Simulation summary

With DFT (r2SCAN), we obtain for ordered ZrSb$_{0.5}$P$_{0.5}$ in No. 194 an rms thermal displacement of Zr atoms parallel to c at 298 K of 0.063 Å, a 298 K rms displacement ⟨u_⊥c²⟩^(1/2) of zirconium atoms of 0.069 Å, an rms thermal displacement of Sb atoms parallel to c at 298 K of 0.062 Å, a 298 K rms displacement ⟨u_⊥c²⟩^(1/2) of antimony atoms of 0.071 Å, an rms thermal displacement of P atoms parallel to c at 298 K of 0.071 Å and a 298 K rms displacement ⟨u_⊥c²⟩^(1/2) of phosphorus atoms of 0.065 Å.